Computed values

Formula & Space group & Method & Result \\
\hline
Ba4Zr2HfPbO12 & I4/mmm & PBE & cell volume (Z = 2) 612.5 Å³; volume per atom 15.31 Å³ \\
AgInSeTe & I212121, no. 24 & OFR2 & cell volume 482.1 Å³; number of atoms in the cell 16 \\
thiospinel magnesium thiochromite & - & PBEsol & cell volume 1022 Å³; number of atoms in the cell 56 \\
monoclinic silicon monoarsenide & - & rev-vdW-DF2 & cell volume 551.5 Å³; number of formula units Z 12 \\
C2WZr & P-6m2, no. 187 & PBEsol & cell volume 46.10 Å³; number of atoms in the cell 4; volume per atom 11.53 Å³ \\
Cd2MgS3 & P-3m1, no. 164 & PBEsol+D3 & cell volume (Z = 1) 112.7 Å³ \\
Mo3NZn2 & P4132, no. 213 & r²SCAN+rVV10 & cell volume (Z = 4) 308.6 Å³; volume per atom 12.86 Å³ \\
Ti7Si3 & I4 & r2SCAN & cell volume 939.0 Å³; number of formula units Z 6; volume per atom 15.65 Å³ \\
Ta2RuN3 & P-6 & PET-OMat-S (machine-learned potential) & cell volume (6 atoms) 69.15 Å³; volume per atom 11.52 Å³ \\
potassium metaperiodate & I41/a, no. 88 & PBEsol & cell volume 412.1 Å³; number of atoms in the cell 24 \\
Ni2MoGe2Si4 & C222 & PET-OMat-S (machine-learned potential) & cell volume 255.5 Å³; number of formula units Z 2 \\
Mo5W & P4/mmm & LDA & cell volume (Z = 1) 91.09 Å³; volume per atom 15.18 Å³ \\
Al2BiPTe4 & P2/m & BEEF-vdW & cell volume (Z = 1) 222.3 Å³ \\
CsNaZnS2 & I-4m2 & LDA+U & cell volume (10 atoms) 235.8 Å³ \\
AuMoN & P-3, no. 147 & r2SCAN & cell volume 929.5 Å³; number of formula units Z 24 \\
BiSbSnTe4 & R3m, no. 160 & r²SCAN+rVV10 & cell volume (hexagonal axes) 679.9 Å³; number of formula units Z 3 \\